Calculated properties

1. HfCo2Zn (No. 225): DFT-r2SCAN volume of the unit cell (Z = 4) 217.0 Å³
2. Zn3PSb (No. 25): DFT-PBE volume of the unit cell (Z = 1) 109.7 Å³